v2-sregTM run on rutile-type TaO2, +2.25% uniaxial strain along [100] finished: electronic density of states near the Fermi level (within about 0.2 eV) = 0.373 states/eV per atom
MS1 run on In4N3P in P3m1 finished: electronic density of states near the Fermi level (within about 0.2 eV) = 0.090 states/eV per atom
optB88-vdW run on LaYNiCu in F-43m finished: electronic density of states near the Fermi level (within about 0.2 eV) = 0.796 states/eV per atom, mean carrier speed at the Fermi energy = 3.855 10⁵ m/s
LDA (VWN) run on VSCl in C2/m finished: electronic density of states near the Fermi level (within about 0.2 eV) = 0.677 states/eV per atom
LDA run on B2 RhAl in Pm-3m, +2% biaxial strain in the (110) plane finished: electronic density of states near the Fermi level (within about 0.2 eV) = 0.342 states/eV per atom, mean carrier speed at the Fermi energy = 4.978 10⁵ m/s
LDA run on Zr2PdSi2 in Immm finished: electronic density of states near the Fermi level (within about 0.2 eV) = 0.644 states/eV per atom
WC run on FePt2Hg in P4/mmm, on the lattice of FePt2Zn finished: electronic density of states near the Fermi level (within about 0.2 eV) = 0.543 states/eV per atom, mean carrier speed at the Fermi energy = 5.103 10⁵ m/s, DOS spin polarization near EF = -54.55 %, largest on-site spin moment = 2.889 μB
r2SCAN run on FePt2Cd in P4/mmm finished: electronic density of states near the Fermi level (within about 0.2 eV) = 0.534 states/eV per atom, mean carrier speed at the Fermi energy = 4.978 10⁵ m/s, DOS spin polarization near EF = -62.88 %, largest on-site spin moment = 3.496 μB
HSE06 run on NbPdSi in P-62m, (10-10) surface, 14.8 Å film finished: electronic density of states near the Fermi level (within about 0.2 eV) = 0.391 states/eV per atom
PBEsol run on W2Mo in I4/mmm finished: electronic density of states near the Fermi level (within about 0.2 eV) = 0.510 states/eV per atom, mean carrier speed at the Fermi energy = 7.263 10⁵ m/s
r2SCAN run on CoCuSn8 in C222, on the lattice of CuPtSn8 finished: electronic density of states near the Fermi level (within about 0.2 eV) = 0.423 states/eV per atom
WC run on La3PbN2 in I4/mmm, on the lattice of La3SnN2 finished: electronic density of states near the Fermi level (within about 0.2 eV) = 0.596 states/eV per atom
PBEsol+SOC run on HfAg3S4 in P-43m finished: electronic density of states near the Fermi level (within about 0.2 eV) = 0.793 states/eV per atom
r2SCAN run on MnIn2AlO6 in R3 finished: electronic density of states near the Fermi level (within about 0.2 eV) = 0.387 states/eV per atom, DOS spin polarization near EF = 100 %, largest on-site spin moment = 3.782 μB
LDA run on Rh7Ag in Fm-3m finished: electronic density of states near the Fermi level (within about 0.2 eV) = 1.537 states/eV per atom, modulus of rigidity (Hill average) = 138.4 GPa, VRH-averaged elastic modulus E = 358.2 GPa, C11 = 414.0 GPa, C12 = 228.8 GPa, C44 = 181.1 GPa
r2SCAN+D3(BJ)-ATM run on MoRu3 in Pmmn finished: electronic density of states near the Fermi level (within about 0.2 eV) = 0.933 states/eV per atom, relative energy E_rel (reference: P63/mmc structure) = 18.84 meV per atom
PBEsol run on La2CuSi in Pmmm, on the lattice of La2AgSi finished: electronic density of states near the Fermi level (within about 0.2 eV) = 0.827 states/eV per atom, mean carrier speed at the Fermi energy = 3.193 10⁵ m/s, intraband plasma frequency ωp (isotropic average) = 3.702 eV, orientation-averaged ρλ product = 16.40 10⁻¹⁶ Ω m²
HSE06 run on Ru4PtNi in Cmmm finished: electronic density of states near the Fermi level (within about 0.2 eV) = 0.717 states/eV per atom
LDA run on InRuAs in P-62m, on the lattice of MgRuAs finished: electronic density of states near the Fermi level (within about 0.2 eV) = 0.617 states/eV per atom
r2SCAN run on PdNi2Au2In in P3m1 (remark: doubtful: this method may have relaxed the cell to another structure than the given one) finished: electronic density of states near the Fermi level (within about 0.2 eV) = 0.672 states/eV per atom
r2SCAN run on Sn2Te3 in R-3m, +2.4% biaxial strain in the (0001) plane finished: electronic density of states near the Fermi level (within about 0.2 eV) = 0.483 states/eV per atom
rev-vdW-DF2 run on WMoIrAl in Pmmm finished: electronic density of states near the Fermi level (within about 0.2 eV) = 0.479 states/eV per atom
LDA run on Zr2TiS2Se4 in P3m1, -1% biaxial strain in the (0001) plane finished: electronic density of states near the Fermi level (within about 0.2 eV) = 0.188 states/eV per atom
PBEsol run on Sr4AuCu3 in Pmm2 finished: electronic density of states near the Fermi level (within about 0.2 eV) = 0.536 states/eV per atom